DFT results

crystal; symmetry; method; result
BeZn2SeTe2; P63mc, hexagonal; DFT-r2SCAN; lowest zone-center optical phonon frequency (negative if imaginary) 30.45 cm-1
Mg6RhIn2; P-62m, hexagonal; SCAN; cell volume per atom 20.3 Å³/atom